Calculated properties

| compound | theory | remark | result |
|---|---|---|---|
| Fm-3m Xe(100) covered by R-3m Ba₂NF(10-14) | r²SCAN+rVV10 | - | work of separation per unit area 0.145 J m⁻²; shortest nearest-neighbor distance across the interface 3.67 Å; interface dipole 0.0303 eV |
| bilayer WS₂ (space group 160) | r²SCAN+rVV10 | this method failed a lab check: work of separation | separation energy per unit area 0.339 J m⁻² |
| Pnma PbBi₂S₄(001) covered by Fm-3m SrF₂(110), coincidence cell 2 | r²SCAN+rVV10 | - | work of separation per unit area 0.373 J m⁻²; shortest nearest-neighbor distance across the interface 2.39 Å; interface dipole -1.41 eV |
| P2₁/m MoTe₂(001) covered by Pbcn V₂C(111) | r²SCAN+rVV10 | - | work of separation per unit area 1.88 J m⁻²; shortest nearest-neighbor distance across the interface 2.60 Å; contact potential difference (CPD) -0.92 eV |
| P2₁/m Nb₂Se₃(10-1) covered by P6₃/mmc Ho(10-11) | r²SCAN+rVV10 | - | work of separation per unit area 2.55 J m⁻²; shortest nearest-neighbor distance across the interface 2.80 Å; contact potential difference (CPD) -1.55 eV |
| I23 Bi₁₂GeO₂₀(100) covered by Fm-3m NbN(100) | r²SCAN+rVV10 | this method failed a lab check: work of separation | work of separation per unit area 1.93 J m⁻² |
| Ccce AuSn₄(110) covered by P6₃/mmc Tl(10-11), coincidence cell 2 | r²SCAN+rVV10 | - | work of separation per unit area 1.04 J m⁻²; shortest nearest-neighbor distance across the interface 3.02 Å; contact potential difference (CPD) -0.744 eV |
| R-3m RbHoS₂(0001) covered by F-43m BeS(111)B | r²SCAN+rVV10 | - | work of separation per unit area 0.26 J m⁻²; shortest nearest-neighbor distance across the interface 3.24 Å; interface dipole 1.56 eV |
| P6₃mc CdS(11-20) covered by I-42d ZnCN₂(110) | r²SCAN+rVV10 | - | work of separation per unit area 0.562 J m⁻²; shortest nearest-neighbor distance across the interface 2.31 Å; interface dipole 0.0859 eV |
| Im-3m Nb(111) on P-3m1 La2O2Se(0001) | r²SCAN+rVV10 | this method failed a lab check: work of separation | work of separation per unit area 1.81 J m⁻² |
| F-43m ZnS(110) covered by Pnma YFeO₃(100) | r²SCAN+rVV10 | - | work of separation per unit area 1.19 J m⁻²; shortest nearest-neighbor distance across the interface 2.00 Å; interface dipole -1.20 eV |
| C222₁ Y₃TaO₇(010) covered by P4₂/nmc ZrO₂(001), coincidence cell 2 | r²SCAN+rVV10 | - | work of separation per unit area 1.68 J m⁻²; shortest nearest-neighbor distance across the interface 2.12 Å; interface dipole -0.193 eV |
| P6₃/mcm Nb₅N₆(10-10) covered by I4/mmm In(001), coincidence cell 2 | r²SCAN+rVV10 | - | work of separation per unit area 2.19 J m⁻²; shortest nearest-neighbor distance across the interface 2.46 Å; contact potential difference (CPD) 0.529 eV |
| P63/mmc InSe(0001) on Imm2 SrSi6N8(010) | r²SCAN+rVV10 | - | work of separation per unit area 0.232 J m⁻²; shortest nearest-neighbor distance across the interface 3.20 Å; interface dipole -0.0651 eV |
| P6₃/mmc BN(0001) covered by P4₂/mnm TiO₂(110) | r²SCAN+rVV10 | - | work of separation per unit area 0.31 J m⁻²; shortest nearest-neighbor distance across the interface 2.88 Å; interface dipole 0.02 eV |
| Fm-3m NaI(100) on P4/nmm Ba2OTe(001) | r²SCAN+rVV10 | - | work of separation per unit area 0.235 J m⁻²; shortest nearest-neighbor distance across the interface 3.19 Å; interface dipole 0.0188 eV |
| P4/nmm NdSF(001) covered by Pa-3 MgTe₂(110) | r²SCAN+rVV10 | - | work of separation per unit area 0.337 J m⁻²; shortest nearest-neighbor distance across the interface 2.68 Å; interface dipole 0.142 eV |
| Fm-3m CaSe(100) covered by Fm-3m GeTe(100), coincidence cell 2 | r²SCAN+rVV10 | - | work of separation per unit area 0.401 J m⁻²; shortest nearest-neighbor distance across the interface 2.77 Å; interface dipole 0.564 eV |
| F-43m CdTe(110) on R3m BaTiO3(11-20) | r²SCAN+rVV10 | - | work of separation per unit area 0.400 J m⁻²; shortest nearest-neighbor distance across the interface 2.20 Å; interface dipole 0.526 eV |
| R3m MoS₂(0001) covered by Fm-3m BaF₂(111) | r²SCAN+rVV10 | - | work of separation per unit area 0.266 J m⁻²; shortest nearest-neighbor distance across the interface 2.92 Å; interface dipole 0.132 eV |
| P4/mmm NbIr(110) on Pm-3m RuAl(110) | r²SCAN+rVV10 | - | work of separation per unit area 5.38 J m⁻²; shortest nearest-neighbor distance across the interface 2.38 Å; contact potential difference (CPD) -0.16 eV |
| I-42d CuInSe₂(101) covered by P6₃mc MgTe(11-20) | r²SCAN+rVV10 | - | work of separation per unit area 0.500 J m⁻²; shortest nearest-neighbor distance across the interface 2.55 Å; interface dipole -0.105 eV |
| Pnma GeS(001) covered by Pnma Sr₃SiO(100) | r²SCAN+rVV10 | - | work of separation per unit area 1.27 J m⁻²; shortest nearest-neighbor distance across the interface 2.21 Å |
| P6₃/mmc InSe(0001) covered by C2/m NbAs₂(20-1) | r²SCAN+rVV10 | this method failed a lab check: work of separation | work of separation per unit area 0.305 J m⁻² |
| Cmc2₁ SrBi₂Ta₂O₉(110) covered by P6/mmm LaZn₅(10-10) | r²SCAN+rVV10 | this method failed a lab check: work of separation | work of separation per unit area 2.37 J m⁻² |
| R-3m RbDyS₂(0001) covered by I4/mmm TiH₂(101) | r²SCAN+rVV10 | this method failed a lab check: work of separation | work of separation per unit area 0.28 J m⁻² |
| P6₃/mmc Ti₂AlN(0001) covered by Fm-3m Pt(111) | r²SCAN+rVV10 | - | work of separation per unit area 6.58 J m⁻²; shortest nearest-neighbor distance across the interface 2.40 Å; contact potential difference (CPD) 0.888 eV |
| I4₁/amd TiO₂(101) covered by Fm-3m CaF₂(111) | r²SCAN+rVV10 | - | work of separation per unit area 0.654 J m⁻²; shortest nearest-neighbor distance across the interface 2.03 Å; interface dipole -1.27 eV |
| Fm-3m Ir(111) on Fm-3m HfO2(111) | r²SCAN+rVV10 | this method failed a lab check: work of separation | work of separation per unit area 1.43 J m⁻² |
| NaTaO₃(001) (orthorhombic perovskite type) covered by Bi(0001) | r²SCAN+rVV10 | this method failed a lab check: a work of adhesion's change between two substrates | interface separation energy 0.31 J m⁻²; interfacial work of adhesion (bounded above by 2γ of the metal) 0.31 J m⁻² |
| Cmcm SnSe(010) on Cmce LaOS(201) | r²SCAN+rVV10 | - | work of separation per unit area 0.590 J m⁻²; shortest nearest-neighbor distance across the interface 2.15 Å; interface dipole 0.849 eV |
| Fm-3m TiN(100) covered by P6₃/mmc NiSb(10-11) | r²SCAN+rVV10 | - | work of separation per unit area 1.94 J m⁻²; shortest nearest-neighbor distance across the interface 1.86 Å; contact potential difference (CPD) 1.63 eV |